crystal  space group  case  method  calculated energy gap [eV]  expt.
rubidium gadolinium iodide Rb3GdI6  C2  -  HSE06 hybrid DFT  4.35  -
L10 PtV  -  -1% [001] uniaxial strain  PBEsol+DMFT  0.00  -
ClO2F  Cc  -  HSE06 hybrid DFT  5.28  -
Rh6Sn3B2Bi2  P-62m  -  HSE06 hybrid DFT  0.00  -
lutetium hafnium oxide Lu2HfO5  Cmcm  -  r2SCAN meta-GGA  4.48  -
Au2In intermetallic  I4/mmm  -  r2SCAN meta-GGA  0.00  -
Sc5PdIn4  P4/mmm  -  r2SCAN meta-GGA  0.00  -
radium telluride RaTe3  P-421m  -  HSE06 hybrid DFT  1.60  -
tantalum vanadium selenide Ta2VSe4  C2/m  -  HSE06 hybrid DFT  0.00  -
Mo5Cr intermetallic  C2/m  -  DFT-LDA  0.00  -
PdTaTe3S  P3m1  -  HSE06+D3(BJ)  0.00  -
Fe3Ir4Ga intermetallic  P4/mmm  -  HISS  0.00  -
sodium titanium oxide Na2Ti6O13  C2/m  -  optB88-vdW  3.01  band gap = 3.5 eV (powder)
C13H16N2O2S  P-1  -  HSE06 hybrid DFT  3.24  -
barium bismuth ruthenium oxide Ba3Bi2RuO9  P-1  -  HSE06 hybrid DFT  1.28  -
rutile HfO2  P42/mnm  -  DD-r2SCANH with spin-orbit coupling  6.59  HfO2 (phase not stated): band gap = 6.0 eV (gate dielectric)